{"formula": "monoclinic intermetallic La4PdIn", "sg": "No. 15", "xc": "r2SCAN", "Vzz(Pd) [×10²¹ V/m²]": 16.5, "ηQ(Pd)": 0.27, "abs(CQ) for Pd [MHz]": 264, "frequency of the uppermost Pd NQR line [MHz]": 78.1, "Vzz(In) [×10²¹ V/m²]": -5.57, "ηQ(In)": 0.72}
{"formula": "rhombohedral lithium niobium oxide (LiNbO2)", "sg": "No. 160", "case": "electron carriers", "xc": "HSE06+SOC", "(S²σ/τ)_max at room temperature [×10¹⁰ W/(m K² s)]": 22, "(S²σ/τ)_max at T = 600 K [×10¹⁰ W/(m K² s)]": 50, "(S²σ/τ)_max at T = 900 K [×10¹⁰ W/(m K² s)]": 74}